Calculated properties

We ran r2SCAN on Sr21La6O26 (Immm) and found that its plasma energy (minimum over polarisation directions) is 1.81 eV, its second-largest principal plasma energy ħω_p as a fraction of the largest is 0.90, its solar absorptance of a flat surface is 68 %, its visible light transmission (VLT) at 200 nm film thickness is 10 %, its localised surface plasmon Q factor (−ε1/ε2) for 555 nm light is 0.00 and its reflectance (555 nm) is 7 %.
We ran r2SCAN on Ca2YS3 (No. 164) and found that its plasma energy (minimum over polarisation directions) is 1.59 eV, its second-largest principal plasma energy ħω_p as a fraction of the largest is 1, its solar absorptance of a flat surface is 58 %, its visible light transmission (VLT) at 10 nm film thickness is 93 %, its localised surface plasmon Q factor (−ε1/ε2) for 633 nm light is 0.20 and its reflectance (633 nm) is 18 %.